Computed values

Q: What does r2SCAN+rVV10 give for C7H8O4 (space group #14)?
A: The electron mass (along b) is 48 m_e.

Task: estimate the r2SCAN+rVV10 result for H8MoN2O4 (space group #12).
Answer: electron mass (along b) 3.5 m_e, electron mass (at 7° from a) 3.6 m_e and electron mass (at 7° from the normal to the ab plane) 7.8 m_e

Task: estimate the r2SCAN+U result for F8Ir2Ni (space group #12).
Answer: electron mass (along c) 2.5 m_e and electron mass (normal to the bc plane) 9.2 m_e

Task: estimate the r2SCAN+rVV10 result for Br6Cs2K3Tl (space group #12).
Answer: electron mass (along b) 0.46 m_e, electron mass (at 3° from c) 1.1 m_e and electron mass (at 3° from the normal to the bc plane) 3.5 m_e

Q: What does r2SCAN+rVV10 give for C6H4B2Cl6N2Se (space group C2/c)?
A: The electron mass (along c) is 13 m_e, the electron mass (along b) is 19 m_e and the electron mass (normal to the bc plane) is 37 m_e.

Q: What does r²SCAN give for AlNa3O3 (space group #14)?
A: The electron mass (at 16° from [10−1]) is 0.41 m_e, the electron mass (at 8° from [101]) is 0.44 m_e and the electron mass (along b) is 0.45 m_e.

Task: estimate the r2SCAN+rVV10 result for Br4InK3 (space group #139).
Answer: electron mass (in the ab plane) 0.34 m_e and electron mass (along c) 2.3 m_e

Task: estimate the r²SCAN result for LiS4ScTe (space group #74).
Answer: electron mass (along b) 0.18 m_e, electron mass (along c) 0.57 m_e and electron mass (along a) 0.62 m_e